Ba3SrGa4Si4 in P-6m2, -2.25% uniaxial strain along [0001] / r²SCAN / calculated band gap 0.00 eV